Computed values

## Ba₂SnZn₃ (Fmmm)
r2SCAN meta-GGA results
Ba 5p orbital occupancy per atom: 6.0
barium 5p band centre (filled states only, Fermi level at zero): -13.91 eV
Zn 3d orbital occupancy per atom: 10
zinc 3d band centre (filled states only, Fermi level at zero): -7.36 eV
Sn 5s orbital occupancy per atom: 1.8
tin 5s band centre (filled states only, Fermi level at zero): -6.99 eV

## Al-terminated V₂AlC(0001)–V(110) interface
r2SCAN+rVV10 results
ideal work of separation: 4.50 J/m2
Wad (capped at 2γ_metal): 4.50 J/m2
equilibrium contact angle: 57.4 degrees
interface distance d_int: 2.23 Å

## AlCuSSe (I2₁2₁2₁)
DD-r2SCANH with spin-orbit coupling results
calculated band gap: 2.93 eV

## Y3VPd12 (P4/mmm), neutral Pd vacancy (site 5 of 5), 32-atom cell, from the pure elements
r2SCAN meta-GGA results
formation enthalpy: 1.75 eV

## Sr4SeS3 (C2/m), at 300 K
r2SCAN+rVV10 results
cubic force at classical thermal amplitudes (% of harmonic): 18
% of heat-carrying phonon scattering from 4ph processes: 7
off-diagonal contribution to lattice thermal conductivity in percent: 2

## NaCl-type mercury telluride
TASK results
electronic density of states near the Fermi level (within about 0.2 eV): 0.569 states/eV per atom
⟨vF⟩: 7.763 10⁵ m/s

## O₆SbScSr₂(1 0 1̄) surface (P2₁/c), top layer O, then O and O
r2SCAN meta-GGA results
position of filled surface states above the valence band edge: 0.40 eV
energy of the lowest unoccupied surface state below the CBM: 1.31 eV
mean tensile surface stress (τ11 + τ22)/2: 0.8 N/m

## H₆K₅Rb (C2/m)
r2SCAN meta-GGA results
energy spacing of the two uppermost valence bands: 0.00 eV

## HfO2 (Pca21), interstitial As, in the growth that favours it most
r2SCAN with HSE06 band edges results
defect formation energy at the valence band maximum (q = -2): 15.47 eV
defect formation energy at the valence band maximum (q = -3): 19.01 eV

## RuSeTe (P2₁3)
r2SCAN meta-GGA results
B0: 131 GPa

## MoO₆Rb₂Se (Pnma)
r2SCAN meta-GGA results
me*: 3.30 m₀

## Tl₂Mn(H₂P₂O₇)₂·2H₂O (P1̄)
r2SCAN+U results
magnetic moment at the Mn site: 4.28 Bohr magnetons

## LiIO4 (P21/c)
r2SCAN meta-GGA results
main component Vzz of the EFG tensor at Li: 0.05 ×10²¹ V/m²
asymmetry parameter η of the Li EFG tensor: 0.34
magnitude of CQ(Li): 0.049 MHz
highest Li NQR frequency: 0.025 MHz
main component Vzz of the EFG tensor at I: -3.28 ×10²¹ V/m²
asymmetry parameter η of the I EFG tensor: 0.68

## Al₂CoY (Cmcm), at the lattice parameters of YPdAl₂
HSE06 hybrid DFT results
electronic density of states near the Fermi level (within about 0.2 eV): 0.570 states/eV per atom

## Ba₂Cl₆Co (P2₁/c)
r2SCAN+U+rVV10 results
shear modulus μ: 16.2 GPa
Young's modulus: 42.9 GPa
Poisson coefficient: 0.32
mass per unit volume: 3.89 g/cc
B: 40.0 GPa
elastic anisotropy (universal index): 0.68

## K₂O₈PbSSe (R3m)
MACE-MPA-0 (machine-learned potential) results
remark: doubtful: the cell and its end members may not have kept one structure
alloy formation enthalpy from the R3̄m parent compounds K₂PbS₂O₈ and K₂PbSe₂O₈: 6.163 meV atom⁻¹